Computed values

CaAu₂In [Fm3̄m, No. 225]
functional: r2SCAN+rVV10
conventional cell volume: 333.6 Å³
number of atoms in the cell: 16

Mo₅Cr₄ [I4/mmm, No. 139]
functional: DFT-LDA
conventional cell volume: 239.9 Å³
number of atoms in the cell: 18
volume per atom: 13.33 Å³

Bi₂FeAlO₆ [P4/mmm, No. 123]
functional: CHGNet 0.3.0 (machine-learned potential)
conventional cell volume (10 atoms): 115.6 Å³
volume per atom: 11.56 Å³

BaCuIn [P6̄m2, No. 187]
functional: DFT-LDA
conventional cell volume: 82.52 Å³
number of atoms in the cell: 3

Th₆AuGe₂ [I4/mcm, No. 140]
functional: r2SCAN meta-GGA
conventional cell volume: 1009 Å³
number of atoms in the cell: 36

Sr₂CaSbBrCl₂ [P4/mmm, No. 123]
functional: DFT (PBEsol)
conventional cell volume: 234.5 Å³
number of formula units Z: 1

Pb₃Sb₂O₈ [C2/m, No. 12]
functional: r2SCAN+rVV10
conventional cell volume (Z = 2): 415.2 Å³

B4 magnesium oxide
functional: DFT-LDA
conventional cell volume (4 atoms): 45.64 Å³